Calculations on P63/mmc LaSeF(0001) on Fm-3m ZrO2(111) with r²SCAN+rVV10 yield a W_sep of 0.71 J/m², a minimum interfacial distance of 2.02 Å and an interface dipole Δ of -0.39 eV.
With r²SCAN shifted to the HSE06 gap, we obtain for TbHoO2(OH)2 in Pm a refractive index n for 589 nm light polarised normal to (001) of 1.83, a RI at 589 nm (along b) of 1.88 and a refractive index for 589 nm light polarised parallel to the a-axis of 1.88.